Simulation summary

| Formula | Space group | System | Functional | Remark | Result |
|---|---|---|---|---|---|
| orthorhombic YFe2AsN | #63 | - | r2SCAN meta-GGA | - | yttrium electric field gradient (V_zz) 5.20 ×10²¹ V/m²; EFG asymmetry parameter η at the Y site 0.29; iron electric field gradient (V_zz) -1.21 ×10²¹ V/m²; EFG asymmetry parameter η at the Fe site 0.38; arsenic electric field gradient (V_zz) 0.14 ×10²¹ V/m²; EFG asymmetry parameter η at the As site 0.15 |
| Ac3Si2S8I | C2/c | Ac vacancy, site 8f at 0.2 0.38 0.68, in the growth that favours it most | r2SCAN+rVV10 with HSE06 band edges | further charges may be stable | formation energy ΔE_f with the Fermi level at the center of the bandgap 1.14 eV |
| monoclinic CaSb2S4 | #5 | - | r2SCAN+rVV10 | - | computed nonpolar reference bandgap 1.67 eV |
| orthorhombic La2ZnSnS5 | #36 | hole-type charge carriers | HSE06+SOC | - | S at carrier concentration 1e+18 cm⁻³ and T = 600 K 635 uV/K; S at carrier concentration 1e+19 cm⁻³ and T = 600 K 438 uV/K; S at carrier concentration 1e+20 cm⁻³ and T = 600 K 248 uV/K; S at carrier concentration 1e+21 cm⁻³ and T = 600 K 96 uV/K |
| Ca7Ni4Ge13 | P4/m | - | r2SCAN meta-GGA | - | nickel electric field gradient (V_zz) -3.52 ×10²¹ V/m²; EFG asymmetry parameter η at the Ni site 0.18; Ni quadrupolar coupling constant C_Q (absolute value) 13.8 MHz; max. NQR freq. (Ni) 6.94 MHz |
| monoclinic Ca2NdNbO6 | #7 | - | r2SCAN meta-GGA | - | shear modulus 68 GPa; modulus of elasticity in tension 176 GPa |
| tetragonal BaAl2 | #129 | - | r2SCAN meta-GGA | - | nearest-neighbour Al–Al distance 2.77 Å; nearest-neighbour bond length d(Ba–Al) 3.44 Å |
| monoclinic Y4O | #15 | - | r2SCAN+rVV10 | - | exfoliation energy normalised by in-plane area 120.1 meV/Å^2; E_exf per atom 659 meV/atom; exfoliation energy relative to a lower-energy bulk stacking 121.1 meV/Å^2 |
| glassy SiO2–Al2O3–HfO2 (58.5 mol% SiO2, 17 mol% Al2O3, 24.6 mol% HfO2) | - | - | r2SCAN+rVV10 | a learned potential made the glass | amorphous limit of thermal conductivity (Cahill–Pohl) at room temperature 1.1 W m-1 K-1; high-temperature limit of the Cahill-Pohl minimum thermal conductivity 1.2 W m-1 K-1; longitudinal wave velocity 5.58 km s⁻¹; transverse sound velocity 3.24 km s⁻¹ |
| monoclinic ZrSi2O6 | #15 | Si interstitial, at the defect's most favorable μ limit | r2SCAN with HSE06 band edges | - | ΔE_f(q = +4) with the Fermi energy at the VBM -9.79 eV; ΔE_f(q = +2) with the Fermi energy at the VBM -4.29 eV; ΔE_f(q = +1) with the Fermi energy at the VBM 0.03 eV; ΔE_f(q = 0) with the Fermi energy at the VBM 4.77 eV; ΔE_f(q = -1) with the Fermi energy at the VBM 10.18 eV |
| SnVF2 | C2/m | - | r2SCAN+U+rVV10 | - | highest spin moment in any atom-centred sphere 2.26 μB |
| Mo2Al | I4/mmm | - | DFT (PBEsol) | - | lowest zone-center optical phonon frequency (negative if imaginary) 178.3 1/cm; ρ_ph(300 K) in the ab plane 45.36 μΩ-cm; phonon-limited electrical resistivity ρ_c at room temperature 33.49 μΩ-cm; total EPC strength λ 1.052; average distance an electron travels between collisions at room temperature 3.028 nm |